Calculated properties

Calculations on Ta(110) on Ti2N(101) (anti-rutile structure) with r2SCAN+rVV10 yield a work of separation of 3.79 J/m², a work of adhesion (at most twice the metal's surface energy) of 3.79 J/m², a contact angle of 71 degrees and a spacing of 1.88 Å. With r2SCAN+rVV10, we obtain for NbSe2 (0001) on a Sb (0001) substrate, fit 2 a work of separation of 0.454 J/m², a shortest distance across of 3.22 Å and a contact potential of 1.40 eV. With r2SCAN+rVV10, we obtain for hexagonal BN (0001) on a BP (111)B substrate a work of separation of 0.37 J/m², a shortest distance across of 2.88 Å and an interface dipole of -0.50 eV. Calculations on the Ag (001)/Ti-terminated 211 MAX-type Ti2SnC (0001) interface with r2SCAN+rVV10 yield a work of separation of 3.36 J/m², a work of adhesion (at most twice the metal's surface energy) of 2.59 J/m², a contact angle of 0 degrees and a spacing of 2.32 Å. Calculations on TaN (10-11) [P-6m2] on an YGe (001) substrate, fit 3 with r2SCAN+rVV10 yield a work of separation of 3.37 J/m², a shortest distance across of 2.71 Å and a contact potential of 1.12 eV. With r2SCAN+rVV10, we obtain for BaO (100) on a Sm2O2S (0001) substrate, fit 3 a work of separation of 0.593 J/m², a shortest distance across of 2.19 Å and an interface dipole of -1.15 eV. With r2SCAN+rVV10, we obtain for Ti5Se4 (110) on a NaCl (100) substrate (remark: this method failed a lab check: work of separation) a work of separation of 0.312 J/m². With r2SCAN+rVV10, we obtain for P63mc ZnO(11-20) on Fd-3m Si(100) a work of separation of 1.87 J/m², a shortest distance across of 1.71 Å and an interface dipole of -0.20 eV.